First-principles data

We ran r²SCAN+rVV10 on CdTe3Zn2 [Cc, No. 9] and found that its nearest-neighbour Zn–Te distance is 2.63 Å and its nearest-neighbour Cd–Te distance is 2.80 Å.
When PtCu5Zn6 [Immm] is calculated with DFT-r2SCAN, the nearest-neighbour Cu–Zn distance is 2.52 Å and the nearest-neighbour Pt–Zn distance is 2.61 Å.
We ran DFT-r2SCAN on Na3Pu4O12 [P-1] and found that its nearest-neighbour Pu–O distance is 1.93 Å and its nearest-neighbour Na–O distance is 2.36 Å.
When EuGe2LaO7 [C2, No. 5] is calculated with DFT-r2SCAN, the nearest-neighbour Ge–O distance is 1.74 Å, the nearest-neighbour Eu–O distance is 2.30 Å and the nearest-neighbour La–O distance is 2.38 Å.
We ran DFT-r2SCAN on Sr2NiPd3As4 [P-4m2] and found that its nearest-neighbour Ni–As distance is 2.51 Å, its nearest-neighbour Pd–As distance is 2.51 Å and its nearest-neighbour Sr–Ni distance is 3.32 Å.
When Sc5AsTe5 [C2/m] is calculated with r²SCAN+rVV10, the nearest-neighbour Sc–As distance is 2.68 Å and the nearest-neighbour Sc–Te distance is 2.85 Å.
We ran r²SCAN+U on CoGa2GeO6 [C2/c] and found that its nearest-neighbour Ga–O distance is 1.81 Å, its nearest-neighbour Ge–O distance is 1.85 Å and its nearest-neighbour Co–O distance is 2.04 Å.
When Ca4MgSn3 [I4/mcm] is calculated with DFT-r2SCAN, the Mg–Mg nearest-neighbor distance is 3.02 Å, the Sn–Sn nearest-neighbor distance is 3.02 Å, the nearest-neighbour Mg–Sn distance is 3.03 Å and the nearest-neighbour Ca–Sn distance is 3.24 Å.
We ran DFT-r2SCAN on Ti3Co5P4 [Pm] and found that its nearest-neighbour Co–P distance is 2.19 Å and its nearest-neighbour Ti–P distance is 2.47 Å.
When Cs2Tb2HfTe6 [C2/m] is calculated with r²SCAN+rVV10, the nearest-neighbour Hf–Te distance is 2.91 Å, the nearest-neighbour Tb–Te distance is 3.08 Å and the nearest-neighbour Cs–Te distance is 3.76 Å.
We ran DFT-r2SCAN on Nb2Ir2SnGe [Pm] and found that its nearest-neighbour Nb–Ir distance is 2.55 Å, its nearest-neighbour Ir–Ge distance is 2.58 Å and its nearest-neighbour Ir–Sn distance is 2.65 Å.
When B2EuSe4 [I422, No. 97] is calculated with DFT-r2SCAN, the nearest-neighbour B–Se distance is 2.07 Å and the nearest-neighbour Eu–Se distance is 3.18 Å.
We ran DFT-r2SCAN on Ag4Al5Zn2 [C2/m, No. 12] and found that its nearest-neighbour Ag–Al distance is 2.64 Å and its nearest-neighbour Zn–Al distance is 2.69 Å.
We ran r²SCAN+rVV10 on K3P11 [Pbcn, No. 60] and found that its P–P nearest-neighbor distance is 2.16 Å and its nearest-neighbour K–P distance is 3.26 Å.
We ran DFT-r2SCAN on IrRh5Sc2 [Pbam, No. 55] and found that its nearest-neighbour Rh–Ir distance is 2.73 Å and its nearest-neighbour Sc–Rh distance is 2.74 Å.
We ran r²SCAN+rVV10 on C11H15N3O6 [P-1, No. 2] and found that its nearest-neighbour H–O distance is 0.97 Å, its nearest-neighbour C–H distance is 1.08 Å, its nearest-neighbour C–O distance is 1.21 Å, its nearest-neighbour O–N distance is 1.23 Å, its nearest-neighbour C–N distance is 1.32 Å and its C–C nearest-neighbor distance is 1.37 Å.
When Al3Pd2Sr2 [C2/m, No. 12] is calculated with DFT-r2SCAN, the nearest-neighbour Pd–Al distance is 2.58 Å and the nearest-neighbour Sr–Pd distance is 3.10 Å.
When NiS [P6_3/m, No. 176] is calculated with DFT-r2SCAN, the nearest-neighbour Ni–S distance is 2.13 Å.
When Au4Cu3Zn2 [C2/m, No. 12] is calculated with DFT-r2SCAN, the nearest-neighbour Cu–Zn distance is 2.61 Å, the nearest-neighbour Cu–Au distance is 2.65 Å and the nearest-neighbour Au–Zn distance is 2.66 Å.
When Sr3Bi2Te2S4 [R-3m] is calculated with r²SCAN+rVV10, the nearest-neighbour Sr–S distance is 2.99 Å and the nearest-neighbour Bi–Te distance is 3.03 Å.
We ran DFT-r2SCAN on CoGaLiNb [F-43m, No. 216] and found that its nearest-neighbour Li–Ga distance is 2.55 Å, its nearest-neighbour Li–Nb distance is 2.55 Å and its nearest-neighbour Nb–Co distance is 2.55 Å.
We ran r²SCAN+rVV10 on C7H11NOS [P-1, No. 2] and found that its nearest-neighbour H–N distance is 1.03 Å, its nearest-neighbour C–H distance is 1.09 Å, its nearest-neighbour C–O distance is 1.24 Å and its nearest-neighbour C–S distance is 1.82 Å.
We ran DFT-r2SCAN on PtSnZr [F-43m, No. 216] and found that its nearest-neighbour Pt–Sn distance is 2.76 Å and its nearest-neighbour Zr–Pt distance is 2.76 Å.
When MoNbW2 [Immm, No. 71] is calculated with DFT-r2SCAN, the nearest-neighbour W–Mo distance is 2.75 Å and the nearest-neighbour Nb–Mo distance is 2.76 Å.
When Se6TeTi2 [C2/m, No. 12] is calculated with r²SCAN+rVV10, the nearest-neighbour Ti–Se distance is 2.52 Å and the nearest-neighbour Te–Se distance is 2.75 Å.
When C12H11NO3 [Pc, No. 7] is calculated with r²SCAN+rVV10, the nearest-neighbour H–O distance is 1.02 Å, the nearest-neighbour C–H distance is 1.08 Å, the nearest-neighbour H–N distance is 1.08 Å, the nearest-neighbour C–O distance is 1.26 Å and the C–C nearest-neighbor distance is 1.38 Å.
When C21H14F2OS [P2_1, No. 4] is calculated with r²SCAN+rVV10, the nearest-neighbour C–H distance is 1.08 Å, the nearest-neighbour C–F distance is 1.35 Å, the nearest-neighbour C–O distance is 1.36 Å, the C–C nearest-neighbor distance is 1.38 Å and the nearest-neighbour C–S distance is 1.74 Å.
We ran DFT-r2SCAN on C4NTi4W [R-3m, No. 166] and found that its nearest-neighbour Ti–C distance is 2.14 Å, its nearest-neighbour Ti–N distance is 2.16 Å and its nearest-neighbour W–C distance is 2.16 Å.
When Au3LaPt2 [P6/mmm, No. 191] is calculated with DFT-r2SCAN, the Au–Au nearest-neighbor distance is 2.75 Å, the nearest-neighbour Pt–Au distance is 2.79 Å and the nearest-neighbour La–Pt distance is 3.18 Å.
We ran DFT-r2SCAN on Co2TaV [P4/mmm, No. 123] and found that its nearest-neighbour V–Co distance is 2.54 Å and its nearest-neighbour Ta–Co distance is 2.63 Å.
We ran r²SCAN+rVV10 on CaMgP2Ra [Cmc2_1, No. 36] and found that its nearest-neighbour Mg–P distance is 2.57 Å, its nearest-neighbour Ca–P distance is 2.89 Å and its nearest-neighbour Ra–P distance is 3.37 Å.
When Ba5As2OS [Cmc21] is calculated with r²SCAN+rVV10, the nearest-neighbour Ba–O distance is 2.47 Å, the nearest-neighbour Ba–S distance is 3.05 Å and the nearest-neighbour Ba–As distance is 3.35 Å.